{"formula": "C22H24CuN14O6", "sg": "P-1", "xc": "HSE06", "calculated band gap [eV]": 3.8}
{"formula": "Sr2PdSb2", "sg": "C2/m", "case": "(20-1) surface, top layer Sb, then Sr", "xc": "r2SCAN+rVV10", "workfunction [eV]": 3.4}